{"formula": "Mg6SeS5", "sg": "C2/m", "case": "Se vacancy", "xc": "r2SCAN with HSE06 band edges", "ZPL energy for hole capture by the +1 charge state [eV]": 2.22, "Franck–Condon relaxation energy on hole trapping by the +1 charge state [eV]": 0.88, "mean phonon energy ħω for hole capture at q = +1 [meV]": 35, "lower bound on the electron–phonon coupling strength (Huang–Rhys S) for hole capture at defect charge +1": 25.3, "crossing-point barrier for nonradiative multiphonon hole capture by the center in charge state +1 [eV]": 0.51, "peak emission energy E_em for hole capture at charge +1 (if radiative) [eV]": 1.34}
{"formula": "rubidium manganese oxide (Rb₂MnO₃)", "sg": "No. 63", "xc": "r2SCAN+U", "hull distance [meV/atom]": 39, "crystallographic density D_x [g/cm3]": 4.52}